## Sr<sub>2</sub>(CN<sub>2</sub>)I<sub>2</sub> in C2/m
r2SCAN+rVV10 results
distance between the nearest carbon and nitrogen atoms: 1.23 Å
distance between the nearest strontium and nitrogen atoms: 2.61 Å
distance between the nearest strontium and iodine atoms: 3.28 Å

## Bi<sub>2</sub>InS<sub>4</sub>F in C2/m
r2SCAN+SOC results
valence-band spin-splitting energy: 0.00 meV
linear-in-k valence-band spin-splitting parameter: 0.00 eV Å
conduction-band spin splitting: 0.00 meV
coefficient α of the linear-in-k spin splitting in the conduction band: 0.00 eV Å

## C<sub>9</sub>H<sub>9</sub>BrN<sub>2</sub>O<sub>4</sub> in P-1
r2SCAN+rVV10 results
elastic stiffness C44: 4.8 GPa
elastic stiffness C55: 7.5 GPa
elastic stiffness C66: 3.5 GPa
elastic stiffness C14: -2.1 GPa
elastic stiffness C15: -3.3 GPa
elastic stiffness C16: -3.7 GPa

## Na<sub>4</sub>Tb<sub>3</sub>YSe<sub>8</sub> in R-3m
r2SCAN+rVV10 results
distance between the nearest terbium and selenium atoms: 2.87 Å
distance between the nearest yttrium and selenium atoms: 2.87 Å
distance between the nearest sodium and selenium atoms: 3.00 Å

## TiTa<sub>8</sub>W<sub>2</sub> in C2/m
r2SCAN results
shear modulus: 73.3 GPa
Young modulus: 197 GPa
Poisson's ratio σ: 0.34
crystal density: 16.1 g cm⁻³
inverse volume compressibility: 206 GPa
universal elastic anisotropy index: 0.07

## Ba<sub>3</sub>RhSe<sub>5</sub> in P2<sub>1</sub>/m
r2SCAN results
volume: 31 Å^3/atom

## CaMg<sub>5</sub>As<sub>4</sub> in P-3m1
HSE06 results
volume: 22 Å^3/atom

## ZnBeS2 in I-42d, temperature: 300, grain: 250
r2SCAN results
highest principal lattice thermal conductivity (LTC) at 300 K from an r2SCAN phonon BTE calculation: 21.20 W/mK
average LTC at 300 K excluding isotope scattering, from r2SCAN Boltzmann transport calculations: 22.21 W/mK
Γ<sub>4ph</sub>/Γ<sub>total</sub> of heat-carrying phonons at 300 K (r2SCAN, BTE): 7.0 %
r2SCAN BTE mean free path Λ<sub>50</sub> at 50% thermal conductivity accumulation at 300 K: 243.1 nm
r2SCAN-BTE κ<sub>l</sub> ∥ a at 300 K: 21.20 W/mK
r2SCAN lattice thermal conductivity κ<sub>L</sub> in the b direction at 300 K from the phonon Boltzmann equation: 21.20 W/mK

## Sc<sub>2</sub>FeGe<sub>2</sub> in Pbam
r2SCAN results
remark: metallic, and in good metals electrons carry most of the heat
B/G: 1.46
longitudinal speed of sound: 5.87 km s⁻¹
v<sub>t</sub>: 3.52 km s⁻¹
mean sound velocity v<sub>m</sub>: 3.89 km s⁻¹
Debye temperature T<sub>D</sub>: 447 K
minimum lattice thermal conductivity: 1.1 W/mK

## AlB<sub>2</sub>N<sub>3</sub> in P-4m2, at 1.5 GPa
HSE06 results
calculated min. direct gap: 4.712 eV

## La<sub>2</sub>Ni<sub>4</sub>AgSi<sub>3</sub> in P-4m2
r2SCAN results
compression modulus: 125 GPa

## CaPb<sub>2</sub>I<sub>6</sub> in R-3m
r2SCAN+rVV10 results
in-plane (ab) electron effective mass: 0.28 m₀
electron effective mass m<sub>e</sub>* along the c direction: 11 m₀

## BaAg<sub>2</sub>Si<sub>2</sub> in I4/mmm
r2SCAN results
shear modulus: 40.6 GPa
Young modulus: 102 GPa
Poisson's ratio σ: 0.26
crystal density: 6.24 g cm⁻³
inverse volume compressibility: 70.0 GPa
universal elastic anisotropy index: 0.25

## LaY<sub>3</sub>O<sub>6</sub> in C2
r2SCAN results
La phonon band center: 151 cm-1
Y phonon band center: 192 cm-1
O phonon band center: 381 cm-1

## Ca<sub>3</sub>La<sub>4</sub>O<sub>9</sub> in R3, hole carriers
r2SCAN+SOC results
maximum PF/τ at 300 K: 9.4 ×10¹⁰ W/(m K² s)
maximum PF/τ at 600 K: 11 ×10¹⁰ W/(m K² s)
maximum PF/τ at 900 K: 11 ×10¹⁰ W/(m K² s)

## Fe<sub>2</sub>PSe<sub>3</sub> in Pm
r2SCAN results
N(E<sub>F</sub>): 0.084 per eV per atom